Simulation summary

When Mg2MnWO6 [R3] is calculated with r2SCAN+U with independent particles and r2SCAN+U's gap, at 589 nm, the double refraction at 589 nm (if that is longer than the direct-gap wavelength) is 0.022 and the n at 589 nm (for ħω < direct Eg) is 2.43.